| Compound | Symmetry | Case | Method | Result |
|---|---|---|---|---|
| CuMn<sub>3</sub>Br<sub>8</sub> | #12 | - | r2SCAN+U+rVV10 | field gradient Vzz (Cu) 16.7 ×10²¹ V/m²; field gradient's asymmetry (Cu) 0.03; quadrupole coupling size (Cu) 88.6 MHz; highest NQR line (Cu) 44.3 MHz |
| CoRh<sub>2</sub>Pd<sub>2</sub> | #139 | on the lattice of CoPt2Pd2 | PBEsol | net moment 0.6 μB/atom |